DFT results

formula & symmetry & functional & result \\
\hline
Au2TcI6 & R-3 & r2SCAN+rVV10 & cell volume V (hexagonal axes) 885.6 Å³; number of atoms in the cell 27; volume per atom 32.80 Å³ \\
Be2Si & Fm-3m & vdW-DF2 & cell volume V 150.3 Å³; number of formula units Z 4; volume per atom 12.52 Å³ \\
CaCu5-type LaNi$_{5}$ & - & DFT (PBEsol) & cell volume V 82.27 Å³; number of formula units Z 1 \\
Li4CuH3 & R-3m & vdW-DF3-opt2 & cell volume V (hexagonal axes) 214.6 Å³; number of formula units Z 3 \\
strontium copper oxide SrCuO$_{2}$ & Cmcm, orthorhombic & DFT (r2SCAN) & cell volume V 228.0 Å³; number of atoms in the cell 16 \\
Mg2SnGeP4 & I-42m & DFT (r2SCAN) & cell volume V 374.1 Å³; number of formula units Z 2 \\
cesium silver yttrium iodide Cs$_{2}$AgYI$_{6}$ & P4/mmm, tetragonal & PET-OMAD-S (machine-learned potential) & cell volume V 431.1 Å³; number of atoms in the cell 10 \\
TaPtCu & Imm2 & DFT (r2SCAN) & cell volume V 88.74 Å³; number of formula units Z 2 \\
Cs2KMoBr3F3 & Fmm2 & DFT (PBEsol) & cell volume V 1110 Å³; number of formula units Z 4 \\
VW$_{3}$Ge$_{2}$Si$_{6}$ & C2/m, monoclinic & PET-OMAD-S (machine-learned potential) & cell volume V (Z = 2) 325.7 Å³ \\
SnP$_{2}$S$_{6}$ & C2, monoclinic & r2SCAN+rVV10 & cell volume V 435.1 Å³; number of formula units Z 2 \\
intermetallic MgVCo$_{2}$ & P4/mmm, tetragonal & DFT (r2SCAN) & cell volume V 52.08 Å³; number of atoms in the cell 4; volume per atom 13.02 Å³ \\